First-principles data

- BaTiO₃ (barium titanate) (space group C222₁), strontium-for-barium substitution (site 1 of 2), 1 out of 6: r²SCAN substitution energy 0.09 eV
- Co₂Se₄Zn (space group Fd3̄m): r²SCAN + spin-orbit coupling (remark: The undoped crystal's own electrons and holes change the coefficient by 10 μV/K or more up to 10¹⁸ per cm³ at 300 K, up to 10²⁰ at 600 K and up to 10²⁰ at 900 K, and the second set's often at heavier doping and lower temperature too. Those values, of which some even have their sign reversed, hang on the gap, and on giving electrons and holes the same relaxation time. r2SCAN usually makes a gap too narrow. HSE06 gives these bands a gap of 0.91 eV) undoped conductivity over relaxation time (300 K) 0.0073 ×10¹⁸ per Ω m s, undoped conductivity over relaxation time (600 K) 0.52 ×10¹⁸ per Ω m s, undoped conductivity over relaxation time (900 K) 2.7 ×10¹⁸ per Ω m s